First-principles data

r²SCAN+rVV10 predicts that monolayer α-In2Se3 (octahedral In down) on IrTe2 has a work function Φ of the contact of 5.136 eV.